compound	space group	theory	remark	result
AsCSc2	#194	r2SCAN	-	unit cell volume 130.3 Å³; number of atoms in the cell 8
GaKTe2	#122	r2SCAN	-	unit cell volume (16 atoms) 582.6 Å³
La3InC	Pm-3m	PET-MAD-S 1.6 (machine-learned potential)	-	unit cell volume 141.2 Å³; number of formula units Z 1
As8CdMg	#2	r2SCAN+rVV10	-	unit cell volume (10 atoms) 236.2 Å³
Br3LiRa	#167	r2SCAN+rVV10	-	unit cell volume (hexagonal axes, 30 atoms) 858.3 Å³
elpasolite F6K2NaSc	#225	HSE06	-	unit cell volume (40 atoms) 618.0 Å³
SSe3Te2Y4	#5	HSE06	-	unit cell volume 632.8 Å³; number of formula units Z 2; volume per atom 31.64 Å³
O4SnTi	#65	r2SCAN+rVV10	-	unit cell volume 134.3 Å³; number of formula units Z 2
Al6Cu2Ir	#10	r2SCAN	-	unit cell volume 147.1 Å³; number of formula units Z 1
Hf2RhZn3	#99	PET-MAD-S 1.6 (machine-learned potential)	-	unit cell volume 98.30 Å³; number of atoms in the cell 6
AlIr6Y2	#12	SG4	-	unit cell volume 308.2 Å³; number of atoms in the cell 18
trigonal Se	#154	r2SCAN+D3(BJ)	doubtful: it relaxed to a cell whose proportions differ from the given one's by over 8%	unit cell volume 80.42 Å³; number of atoms in the cell 3